Computed values

GaIn6N2Sb5 (space group No. 160) by PBEsol -> cell volume V (hexagonal axes) 1178 Å³, number of formula units Z 3
Y(SeH)2Br (space group P21/m) by r2SCAN -> cell volume (12 atoms) 266.3 Å³